Computed values

orthorhombic VCoB3 in Cmcm; r2SCAN; ρ: 6.14 g/cm^3; formation energy ΔE_cp relative to the most competing phases: -4 meV per atom; cohesive energy: 6.19 eV/atom; density of states at the Fermi energy: 0.34 per eV per atom
TiNbO2 in P4mm; r2SCAN; ρ: 6.06 g/cm^3; cohesive energy: 6.66 eV/atom; density of states at the Fermi energy: 0.39 per eV per atom
rhombohedral NaCd4P3 in R-3m; r2SCAN; ρ: 5.15 g/cm^3; formation energy ΔE_cp relative to the most competing phases: -5 meV per atom; cohesive energy: 2.21 eV/atom
matlockite-type calcium fluoride bromide; r2SCAN; ρ: 3.73 g/cm^3; formation energy ΔE_cp relative to the most competing phases: -24 meV per atom